{"compound": "Ca2ZnO3", "space_group": "C2/m", "method": "PBEsol", "shear modulus (Hill average) [GPa]": 53.53, "Young's modulus (Hill average) [GPa]": 141.3, "Poisson's ratio (Hill average)": 0.320, "longitudinal speed of sound in a polycrystal [km/s]": 6.779, "transverse speed of sound in a polycrystal [km/s]": 3.486}
{"compound": "BaY₂Te₄", "space_group": "Pnma, orthorhombic", "system": "yttrium-on-barium antisite defect, defect formation energy minimized over growth conditions", "method": "r²SCAN+rVV10 with HSE06 band edges", "formation energy with Fermi level at valence band top (charge +1) [eV]": -0.51, "formation energy with Fermi level at valence band top (charge 0) [eV]": 0.88}
{"compound": "Nb₈Hf", "space_group": "I4/mmm, tetragonal", "method": "SevenNet-0 (machine-learned potential)", "lowest optical phonon at the zone centre (negative if imaginary) [cm⁻¹]": 63.22}
{"compound": "SrWO4", "space_group": "R-3m", "experiment": "SrWO4 (I41/a): refractive index 1.8719 (at 589 nm, along c)", "method": "N12", "lowest optical phonon at the zone centre (negative if imaginary) [cm⁻¹]": -195.6, "mean electronic relative permittivity": 7.024, "long-wavelength refractive index (mean over directions)": 2.650, "birefringence (extraordinary less ordinary index)": -0.578}
{"compound": "Sc₃HfOs₈ (011̄1) surface", "space_group": "P3m1, trigonal", "method": "r2SCAN", "surface energy [J/m²]": 2.63}
{"compound": "Ba₂ZnN₂(110) (I4/mmm) covered by CuGaSe₂(101) (I4̄2d)", "method": "r²SCAN+rVV10", "work of separation [J/m²]": 1.34, "shortest distance across [Å]": 1.90, "interface dipole [eV]": 2.69}
{"compound": "CoNiAl₅", "space_group": "Cm, monoclinic", "method": "r2SCAN", "magnetic moment [μB per atom]": 0.10}
{"compound": "VCo₂Ni₈", "space_group": "C2/m, monoclinic", "method": "r2SCAN", "magnetic moment [μB per atom]": 0.65}
{"compound": "Cs5CuO2Te", "space_group": "P4/mmm", "method": "MACE-MPA-0 (machine-learned potential)", "lowest optical phonon at the zone centre (negative if imaginary) [cm⁻¹]": 24.91}
{"compound": "CaAl2Si2-type BaCd₂As₂", "system": "cadmium-on-barium antisite defect, defect formation energy minimized over growth conditions", "method": "r²SCAN+rVV10 with HSE06 band edges", "formation energy with Fermi level in mid gap [eV]": 0.51}
{"compound": "CaAgIn", "space_group": "P6̄2m, hexagonal", "method": "r2SCAN", "field gradient Vzz (Ca) [×10²¹ V/m²]": -0.23, "field gradient's asymmetry (Ca)": 0.18, "quadrupole coupling size (Ca) [MHz]": 0.231, "highest NQR line (Ca) [MHz]": 0.049, "field gradient Vzz (In) [×10²¹ V/m²]": -5.01, "field gradient's asymmetry (In)": 0.03}
{"compound": "Cs₃BiS₄", "space_group": "Pnma, orthorhombic", "method": "r²SCAN+rVV10", "density [g/cm³]": 4.38, "cohesive energy [eV/atom]": 3.17}
{"compound": "rhodium sulfate", "space_group": "R3̄, rhombohedral", "method": "r²SCAN + SOC", "remark": "The holes are so heavy that they may hop rather than move in bands, which the calculation assumes", "undoped carriers of each sign (900 K) [per cm³]": 1.4e+16}
{"compound": "Sc₃Cu₉Ga₂", "space_group": "Immm, orthorhombic", "method": "r2SCAN", "resistivity times mean free path along worst axis [×10⁻¹⁶ Ω m²]": 17.4}
{"compound": "KClF₂", "space_group": "C2/m, monoclinic", "method": "PET-MAD-S 1.6+D3(BJ) (machine-learned potential)", "remark": "doubtful: it relaxed to a cell whose proportions differ from the given one's by over 8%; without LO-TO splitting", "highest zone-center phonon [cm⁻¹]": 464}
{"compound": "SrMn2Cl6", "space_group": "P-31m", "method": "r²SCAN+U+rVV10", "largest spin moment within a sphere [μB]": 4.50}
{"compound": "Sr₂InSn", "space_group": "P4/mmm, tetragonal", "method": "r2SCAN", "mean Bader charge (Sr) [e]": 1.30, "mean Bader charge (In) [e]": -1.10, "mean Bader charge (Sn) [e]": -1.50}
{"compound": "CuAu-ordered copper indium sulfide", "space_group": "P4̄m2, tetragonal", "method": "HSE06 + SOC", "undoped conductivity over relaxation time (600 K) [×10¹⁸ per Ω m s]": 9.6e-05, "undoped conductivity over relaxation time (900 K) [×10¹⁸ per Ω m s]": 0.0069}
{"compound": "NaZnP", "space_group": "P4/nmm, tetragonal", "system": "temperature: 300 K", "method": "r2SCAN", "lattice thermal conductivity within one 100 nm grain (a) [W/(m K)]": 2.9, "lattice thermal conductivity within one 100 nm grain (b) [W/(m K)]": 2.9, "lattice thermal conductivity within one 100 nm grain (c) [W/(m K)]": 1.6}
{"compound": "Ba₃Cr(BO₃)₃", "space_group": "R3̄, rhombohedral", "method": "r²SCAN+U", "mean Bader charge (Ba) [e]": 1.62, "mean Bader charge (Cr) [e]": 1.93, "mean Bader charge (B) [e]": 2.39, "mean Bader charge (O) [e]": -1.55}
{"compound": "BBO", "space_group": "R3c, rhombohedral", "experiment": "band gap 6.2 eV (β), density 3.849 g/cm³ (β)", "method": "HSE06", "computed least direct gap [eV]": 6.60, "computed band gap with spin-orbit coupling [eV]": 6.54, "density [g/cm³]": 3.77, "energy above competing phases [meV/atom]": -15}
{"compound": "Li₂SrGeS₄", "space_group": "I4̄2m, tetragonal", "method": "r2SCAN", "formation energy [eV per atom]": -1.44}
{"compound": "Rb₂NaLaCl₆", "space_group": "P2₁/c, monoclinic", "method": "r²SCAN+rVV10", "energy above hull [meV/atom]": 43, "cohesive energy [eV/atom]": 3.98, "density [g/cm³]": 2.95}
{"compound": "bismuthyl nitrate", "space_group": "Pcca, orthorhombic", "method": "HSE06", "computed band gap [eV]": 4.09}